PBEsol gives CaCu2SiAs (space group I4mm) a unit cell volume (Z = 2) of 163.3 Å³. optB88-vdW gives Mg2SiO4 (space group Fd-3m) a unit cell volume (Z = 8) of 540.6 Å³. SevenNet-0 (machine-learned potential) predicts that monoclinic InGa3As2Sb2 (space group Pm, no. 6) has a unit cell volume of 226.6 Å³ and a number of formula units Z of 1. r²SCAN predicts that triclinic Cu16Zn7NiSn8S32 (space group P1, no. 1) has a unit cell volume of 1264 Å³ and a number of atoms in the cell of 64.